Simulation summary

| crystal | symmetry | system | functional | remark | result |
|---|---|---|---|---|---|
| tetragonal Sr<sub>4</sub>CaO<sub>5</sub> | I4/m | H at an interstitial site (H<sub>i</sub>) | HSE06 | - | transition level above valence band (+1/-1) 3.45 eV; transition level below conduction band (+1/-1) 1.44 eV |
| orthorhombic La<sub>2</sub>IrGe<sub>3</sub> | Fmmm | - | r2SCAN | - | calculated band gap with spin-orbit coupling 0.00 eV |
| monoclinic Co<sub>3</sub>Se<sub>4</sub> (tricobalt tetraselenide) | C2/m | double counting: fixed, bands: r2scan, kelvin: 600 | r2SCAN+DMFT at 600 K with a fixed double counting | - | magnetic ions' share of the states at the poorer edge of the gap by DMFT, taken as 0 if there is no gap or a wide band sets it 0.00 % |
| monoclinic Sn<sub>6</sub>GeSi<sub>5</sub> | Pm | - | SG4 | - | density of states within about 0.4 eV of the Fermi level 0.095 states/eV per atom |
| MoNiPt2 | Pmmm | - | r2SCAN | - | quadrupole coupling size (Ni) 17.0 MHz; highest NQR line (Ni) 8.86 MHz |
| NH4BeF3 | P21/c | electrons | HSE06+SOC | - | Seebeck coefficient at 900 K (doping 1e+18 per cm³) -574 μV/K; Seebeck coefficient at 900 K (doping 1e+19 per cm³) -376 μV/K; Seebeck coefficient at 900 K (doping 1e+20 per cm³) -188 μV/K |
| orthorhombic Cu<sub>5</sub>Zn | Amm2 | - | r2SCAN | - | states at the Fermi level per eV per atom of its element (Cu 3d) 0.095; states at the Fermi level per eV per atom of its element (Zn 3d) 0.008 |
| orthorhombic Na<sub>4</sub>CaH<sub>6</sub> | Cmcm | - | r2SCAN | - | energy above hull 36 meV/atom; cohesive energy 2.21 eV/atom; density 1.53 g/cm³ |
| LiPb2BiSe4 | P2/m | - | HSE06 | - | calculated band gap 0.4 eV |
| monoclinic CsOH·3H<sub>2</sub>O | P2<sub>1</sub>/c | - | r2SCAN+rVV10 | - | bulk over shear modulus 4.12; longitudinal sound speed 3.16 km/s; transverse sound speed 1.35 km/s; mean sound speed 1.53 km/s; Debye temperature 210 K; minimum lattice thermal conductivity 0.70 W/(m K) |
| hexagonal V<sub>4</sub>SnC<sub>2</sub>S | P-6m2 | - | r2SCAN | - | resistivity times mean free path along worst axis 92.5 ×10⁻¹⁶ Ω m² |
| P4<sub>2</sub>/mnm MgF<sub>2</sub>(100)/P4/nmm ThOTe(001) | - | - | r2SCAN+rVV10 | - | work of separation 0.169 J/m²; shortest distance across 3.17 Å; interface dipole 0.123 eV |
| IrSiS | P21/c | - | r2SCAN+SOC | The undoped crystal's own electrons and holes change the coefficient by 10 μV/K or more up to 10¹⁸ per cm³ at 900 K, and the second set's often at heavier doping and lower temperature too. Those values hang on the gap, and on giving electrons and holes the same relaxation time. r2SCAN usually makes a gap too narrow. HSE06 gives these bands a gap of 1.75 eV | undoped conductivity over relaxation time (600 K) 6.9e-05 ×10¹⁸ per Ω m s; undoped conductivity over relaxation time (900 K) 0.0073 ×10¹⁸ per Ω m s |
| triclinic C<sub>15</sub>H<sub>13</sub>Br<sub>2</sub>MnN<sub>3</sub> | P-1 | - | r2SCAN+rVV10 | - | elastic constant (C24) 2.5 GPa; elastic constant (C25) 0.3 GPa; elastic constant (C26) -0.7 GPa; elastic constant (C34) -0.9 GPa; elastic constant (C35) 2.9 GPa; elastic constant (C36) -0.6 GPa |
| orthorhombic Ca<sub>3</sub>Mg<sub>4</sub>Rh<sub>4</sub> | Immm | - | r2SCAN | - | unscreened plasma energy of free electrons 3.47 eV; least unscreened plasma energy over polarisations 2.94 eV; lowest plasmon 7.52 eV; plasmonic quality −ε1/ε2 at 633 nm 0.24; sunlight absorbed by an opaque piece 39 %; daylight through a 10 nm film 28 % |
| ZrSn2 | Fddd | - | LDA | - | formation energy -0.5 eV per atom |
| trigonal Cs<sub>2</sub>Sn(NH<sub>2</sub>)<sub>6</sub> | P-3 | Al substitutional on Sn (Al<sub>Sn</sub>) | r2SCAN+rVV10 with HSE06 band edges | - | zero phonon line (electron capture at charge 0) 1.86 eV; relaxation energy (electron capture at charge 0) 1.09 eV; mean phonon energy (electron capture at charge 0) 62 meV; classical barrier to nonradiative capture (electron capture at charge 0) 0.14 eV; emission peak if radiative (electron capture at charge 0) 0.77 eV; emission width at 300 K (electron capture at charge 0) 0.67 eV |
| La4Bi2PTe | P2/m | - | r2SCAN+rVV10 | - | interband ε2 (0.5 eV) 2.5; interband ε2 (0.75 eV) 0.91; interband ε2 (1 eV) 1.6; interband ε2 (1.25 eV) 4.3; interband ε2 (1.5 eV) 7.0; interband ε2 (2 eV) 7.1 |
| rhombohedral NiPS<sub>3</sub> (nickel hexathiohypodiphosphate) | R-3 | - | r2SCAN+rVV10 | - | mean phonon frequency (Ni) 156 cm-1; mean phonon frequency (P) 413 cm-1; mean phonon frequency (S) 261 cm-1 |
| vysotskite (palladium monosulfide) | P4<sub>2</sub>/m | at 600 K | r2SCAN | - | median free path (heat carriers) 68 nm; median speed (heat carriers) 2.5 km/s; median lifetime (heat carriers) 25 ps |
| monoclinic SrTaF<sub>7</sub> | P2<sub>1</sub>/m | La substitutional on Sr (La<sub>Sr</sub>) | r2SCAN with HSE06 band edges | further charges may be stable; Its formation energy is below zero at every Fermi level, so either the crystal takes up this defect in bulk, or a competing phase that would limit it isn't listed | emission width at 300 K (hole capture at charge 0) 0.75 eV |
| cubic TiRuPtZn | F-43m | - | r2SCAN | - | shear modulus 102 GPa; Young's modulus 264 GPa; Poisson ratio 0.30; density 12 g/cm³; hydrostatic bulk modulus 221 GPa; universal anisotropy index 0.18 |
| monoclinic CdHg<sub>2</sub>S<sub>2</sub>Se | C2 | - | r2SCAN | - | calculated band gap 1.2 eV |
| rhombohedral Tl<sub>3</sub>Sc<sub>3</sub>ZrTe<sub>8</sub> | R-3m | - | r2SCAN+rVV10 | - | electrons per atom (filled shells, Tl 6s) 1.9; band centre from the valence band top (filled shells, Tl 6s) -5.59 eV; electrons per atom (filled shells, Tl 6p) 1.1; electrons per atom (filled shells, Sc 3d) 1.7; band centre from the valence band top (filled shells, Sc 3d) -2.79 eV; electrons per atom (filled shells, Zr 4d) 2.7 |